Calculated properties

formula  space group  system  functional  remark  formation energy with Fermi level in mid gap [eV]
AgBiSCl2  Cmcm  Sr on Ag's site, in the growth that favours it most  r2SCAN with HSE06 band edges  -  0.96
RbSmMo2O8  Pbcn  Sm vacancy, in the growth that favours it most  r2SCAN with HSE06 band edges  further charges may be stable  4.64
AuBiO3  Pnma, #62  vacancy on the oxygen sublattice, Wyckoff 8d, x = 0.12, y = 0.55, z = 0.69, at equilibrium with the competing phases the host would decompose into  r2SCAN+rVV10 with HSE06 band edges  further charges may be stable  1.58
MgP2O6  C2/c  interstitial H, in the growth that favours it most  r2SCAN with HSE06 band edges  -  1.42
Li5ReO6  C2/m  interstitial H, in the growth that favours it most  r2SCAN with HSE06 band edges  further charges may be stable  -0.51
GaZnLa3Se7  P63, #173  hydrogen at an interstitial site, under the most favorable growth conditions for the defect  r2SCAN+rVV10 with HSE06 band edges  further charges may be stable  1.47
ZnInGaO4  R3m  Co on Zn's site, in the growth that favours it most  r2SCAN with HSE06 band edges  -  -0.33
Ga2AgAsSe2  I-4m2, #119  substitutional carbon on the arsenic site, under the most favorable growth conditions for the defect  r2SCAN+rVV10 with HSE06 band edges  -  2.03
Bi3SbO7  P-1  F on O's site, site 2i at 0.47 0.38 0.18, in the growth that favours it most  r2SCAN with HSE06 band edges  -  -0.05
CaAl2O4  P21/m  Li on Ca's site, in the growth that favours it most  r2SCAN with HSE06 band edges  further charges may be stable  0.00
PdZnSr2O5  Cmc21, #36  substitutional neodymium on the palladium site, chemical potentials set by the host's decomposition products  r2SCAN with HSE06 band edges  further charges may be stable  1.65
Y2O4  C2/m, #12  hydrogen at an interstitial site, chemical potentials set by the host's decomposition products  r2SCAN with HSE06 band edges  further charges may be stable  1.37